Q: What does PBEsol give for Al2Ag2STe2Se in C2, No. 5?
A: The volume of the conventional unit cell is 411.5 Å³, the number of formula units Z is 2 and the volume per atom is 25.72 Å³.

Task: estimate the r2SCAN+U result for Ni3Zn2TeO8 in R-3m, No. 166.
Answer: volume of the conventional unit cell (hexagonal axes) 459.1 Å³ and number of atoms in the cell 42

Task: estimate the r2SCAN+rVV10 result for BiTlNa2Br6 in R3, No. 146.
Answer: volume of the conventional unit cell (hexagonal axes) 987.3 Å³ and number of atoms in the cell 30

Q: What does PET-MAD-S 1.6 (machine-learned potential) give for ZnCdHg6Te8 in Pm?
A: The volume of the conventional unit cell (16 atoms) is 552.5 Å³ and the volume per atom is 34.53 Å³.

Q: What does LDA give for InS in Fm-3m, No. 225?
A: The volume of the conventional unit cell (8 atoms) is 169.9 Å³.

Task: estimate the r2SCAN+U+rVV10 result for Ca3VI8 in R-3m.
Answer: volume of the conventional unit cell (hexagonal axes) 1388 Å³, number of atoms in the cell 36 and volume per atom 38.55 Å³

Task: estimate the PBEsol result for NiTiMg2H4 in P4/mmm, No. 123.
Answer: volume of the conventional unit cell (Z = 1) 73.92 Å³

Q: What does PBEsol give for In2Ag2Au in Aea2, No. 41?
A: The volume of the conventional unit cell (20 atoms) is 411.6 Å³.

Q: What does PET-MAD-S 1.6 (machine-learned potential) give for SnLiSc in F-43m, No. 216?
A: The volume of the conventional unit cell (12 atoms) is 251.2 Å³.

Task: estimate the r2SCAN+SOC result for V4N3 in I4/mmm, No. 139.
Answer: volume of the conventional unit cell (Z = 2) 131.2 Å³

Q: What does r²SCAN give for HfY3N4 in Cmmm, No. 65?
A: The volume of the conventional unit cell (Z = 2) is 219.0 Å³.

Task: estimate the r2SCAN+rVV10 result for BiK3F6 in P21/c, No. 14.
Answer: volume of the conventional unit cell (20 atoms) 375.6 Å³

Q: What does PBEsol give for ScSi3 in Cmcm, No. 63?
A: The volume of the conventional unit cell (16 atoms) is 258.1 Å³ and the volume per atom is 16.13 Å³.

Q: What does r²SCAN give for Ni18SiSb17 in Cm, No. 8?
A: The volume of the conventional unit cell is 1224 Å³ and the number of atoms in the cell is 72.

Task: estimate the r²SCAN result for lonsdaleite (C) in P63/mmc.
Answer: volume of the conventional unit cell 22.68 Å³, number of atoms in the cell 4 and volume per atom 5.670 Å³

Task: estimate the r²SCAN result for Bi2PbSr4Rb2 in I4/mmm, No. 139.
Answer: volume of the conventional unit cell 839.2 Å³ and number of formula units Z 2

Task: estimate the PBEsol result for Zn2Cd2SeSTe2 in P3m1, No. 156.
Answer: volume of the conventional unit cell 216.0 Å³, number of atoms in the cell 8 and volume per atom 27.01 Å³

Task: estimate the PBEsol result for rock-salt YS.
Answer: volume of the conventional unit cell 162.1 Å³ and number of atoms in the cell 8

Q: What does r²SCAN give for Rh7Ni3 in P-1, No. 2?
A: The volume of the conventional unit cell is 259.2 Å³ and the number of atoms in the cell is 20.

Task: estimate the PET-OMAD-S (machine-learned potential) result for Ga2InPAs2 in Imm2, No. 44.
Answer: volume of the conventional unit cell 282.2 Å³ and number of atoms in the cell 12

Task: estimate the RPBE result for Cu2Ni in Fm-3m, No. 225.
Answer: volume of the conventional unit cell (Z = 4) 172.5 Å³

Task: estimate the EAM (force field) result for Cu2PtCo in I4/mmm, No. 139.
Answer: volume of the conventional unit cell (8 atoms) 94.69 Å³

Task: estimate the LDA result for Ti3Sb in Pm-3n, No. 223.
Answer: volume of the conventional unit cell 132.4 Å³, number of atoms in the cell 8 and volume per atom 16.55 Å³

Task: estimate the MACE-MPA-0 (machine-learned potential) result for VAl2Fe in Fmmm.
Answer: volume of the conventional unit cell (Z = 4) 212.1 Å³

Q: What does PBE+D3(BJ) give for In2Sb2Se3Te3 in Cm, No. 8?
A: The volume of the conventional unit cell is 567.3 Å³, the number of formula units Z is 2 and the volume per atom is 28.37 Å³.

Q: What does PET-MAD-S 1.6 (machine-learned potential) give for Ag6TaNbS8 in P-4m2?
A: The volume of the conventional unit cell is 452.3 Å³ and the number of formula units Z is 1.

Task: estimate the PBE result for AlGa3InSb5 in Imm2, No. 44.
Answer: volume of the conventional unit cell 626.9 Å³ and number of formula units Z 2

Task: estimate the r²SCAN result for HfTa3Al2C2 in P3m1.
Answer: volume of the conventional unit cell 118.0 Å³ and number of atoms in the cell 8

Q: What does r²SCAN give for Ti3KON3 in P4/nmm, No. 129?
A: The volume of the conventional unit cell is 203.2 Å³, the number of formula units Z is 2 and the volume per atom is 12.70 Å³.

Q: What does PBEsol give for PbGe2SeTe2 in Cm?
A: The volume of the conventional unit cell is 326.6 Å³ and the number of formula units Z is 2.

Task: estimate the RPBE result for B2 RhY.
Answer: volume of the conventional unit cell (2 atoms) 41.56 Å³

Task: estimate the r²SCAN result for TiPt2Ge in I4/mmm, No. 139.
Answer: volume of the conventional unit cell 124.0 Å³ and number of formula units Z 2